Simulation summary

Q: What does r2SCAN+U give for Ba3Mo2O2(PO4)4 (P-1) (remark: the magnetic order is undecided)?
A: The magnetic moment per formula unit is 2.00 μB.

Q: What does r2SCAN+rVV10 give for CrTeI (P3m1)?
A: The total magnetic moment is 3.0 μB/formula unit.

Task: estimate the r2SCAN+U result for FeCrO(PO4) (#15).
Answer: magnetic moment 0.00 μB/formula unit

Q: What does r²SCAN give for Zr3C2H (#164) (remark: the magnetic order is undecided)?
A: The magnetic moment per formula unit is 0.62 μB.

Q: What does r²SCAN give for Ba2BiGaO6 (Fm-3m)?
A: The total magnetic moment per formula unit is 0.00 μB.

Q: What does r²SCAN give for Hf6RuSb2 (#189)?
A: The total spin moment is 0.00 μB/formula unit.

Q: What does HSE give for SrCoOTe (#63) (remark: another spin order may be lower)?
A: The total magnetic moment is 0.72 μB per formula unit.

Q: What does GGA-PBE give for MnCoPtNi (Pmmm) (remark: another spin order may be lower)?
A: The magnetic moment is 4.41 μB per formula unit.

Q: What does r2SCAN+rVV10 give for NaPt2Se3 (#166)?
A: The net moment per formula unit is 0.00 μB.

Task: estimate the r²SCAN result for Sr2Gd2O5 (#164).
Answer: total magnetic moment 0.00 μB per formula unit

Q: What does GGA-PBEsol give for NbWV2O8 (#10) (remark: another spin order may be lower)?
A: The total spin moment per formula unit is 4.02 μB.

Task: estimate the r²SCAN result for GdLuS3 (Pnma) (remark: the magnetic order is undecided).
Answer: total magnetic moment 0.00 μB per formula unit

Task: estimate the r2SCAN+rVV10 result for NbBi2 (I4/mcm).
Answer: total magnetic moment per formula unit 0.00 μB

Q: What does r2SCAN+U give for Tl2HgNpBr6 (#146)?
A: The magnetic moment is 3.0 μB/formula unit.

Task: estimate the r2SCAN+rVV10 result for Cs3Y2PuTe6 (#12).
Answer: magnetic moment per formula unit 5.00 μB

Q: What does r2SCAN+rVV10 give for Ta8InTe (#84)?
A: The magnetic moment is 0.00 μB/formula unit.

Q: What does r²SCAN give for MnIr4 (I4/m) (remark: not the ground state)?
A: The magnetic moment is 3.40 μB per formula unit.

Task: estimate the r²SCAN result for La3Si4 (#71) (remark: the magnetic order is undecided).
Answer: total magnetic moment 0.61 μB/formula unit

Task: estimate the r²SCAN result for KLi2In2As3 (#115).
Answer: magnetic moment 0.00 μB/formula unit

Q: What does DFT-LDA give for Co5PbGe (#123) (remark: another spin order may be lower)?
A: The magnetic moment per formula unit is 4.06 μB.

Q: What does GGA-PBEsol give for BaYMn2O5 (#123) (remark: not the ground state)?
A: The net magnetic moment is 7.91 μB per formula unit.

Task: estimate the r²SCAN result for Fe2Ni2Ir (#51).
Answer: total magnetic moment per formula unit 8.70 μB

Q: What does DFT-LDA give for Mn5Ga (#65) (remark: other calculations of this phase find no net moment)?
A: The net moment per formula unit is 3.31 μB.

Task: estimate the r2SCAN+rVV10 result for Cu2Hg2SnO5 (P1).
Answer: net magnetic moment 0.00 μB/formula unit

Task: estimate the TASK result for MnRuIr4 (P2/m) (remark: another spin order may be lower).
Answer: net magnetic moment 2.63 μB per formula unit

Q: What does r²SCAN give for CaZr35 (#191)?
A: The magnetic moment is 0.00 μB/formula unit.

Q: What does GGA-PBEsol give for MnGa4 (#229)?
A: The magnetic moment per formula unit is 0.00 μB.

Q: What does r²SCAN give for PrNi (#63) (remark: 4f moments left out)?
A: The magnetic moment per formula unit is 0.00 μB.

Q: What does r²SCAN give for YCu7O12 (Im-3)?
A: The net moment per formula unit is 0.00 μB.

Task: estimate the r2SCAN+rVV10 result for SnP2S7 (#41).
Answer: total spin moment per formula unit 0.00 μB

Task: estimate the r2SCAN+D4 result for Si2OBr6 (#148).
Answer: net magnetic moment 0.00 μB/formula unit

Task: estimate the r2SCAN+rVV10 result for La4RhCl5 (#71).
Answer: total magnetic moment 0.00 μB per formula unit